First-principles data

With v2-sregTM, we obtain for Pu₄BiSb₃ in Pm3̄m, no. 221 (remark: another spin order may be lower) a magnetic moment of 20.03 μB/formula unit.
Calculations on Y₂MgCo₉ in R3m, no. 160 with DFT-r2SCAN yield a magnetic moment of 13.65 μB/formula unit.
Calculations on Li₂ScTiB₆ in P2/m, no. 10 with DFT-r2SCAN yield a magnetic moment of 0.00 μB/formula unit.
With r2SCAN+U, we obtain for Sr₂CoWO₆ in C2/m, no. 12 a magnetic moment of 0.00 μB/formula unit.
With r2SCAN+U, we obtain for CsCoCl₄ in I4₁/a, no. 88 a magnetic moment of 0.00 μB/formula unit.
With DFT-r2SCAN, we obtain for HfNbO₄ in P2₁/c, no. 14 a magnetic moment of 0.00 μB/formula unit.
With LAK, we obtain for TaTiNb2O8 in Pmmm (remark: another spin order may be lower) a magnetic moment of 2.03 μB/formula unit.
With DFT-r2SCAN, we obtain for Sc₂MgIr₂Sb₂ in P4̄m2, no. 115 a magnetic moment of 0.00 μB/formula unit.
With r2SCAN+rVV10, we obtain for NbRhCo₂Ni₂ in Imm2, no. 44 (remark: another spin order may be lower) a magnetic moment of 4.36 μB/formula unit.
Calculations on sigma-Ni₂P₂O₇ with r2SCAN+U yield a magnetic moment of 0.00 μB/formula unit.
Calculations on Mn₃Cu₂TeO₈ in R3̄m, no. 166 with PBE+U (remark: another spin order may be lower) yield a magnetic moment of 12.98 μB/formula unit.
Calculations on MgZn₇O₈ in P3m1, no. 156 with DFT-HSE06 yield a magnetic moment of 0.00 μB/formula unit.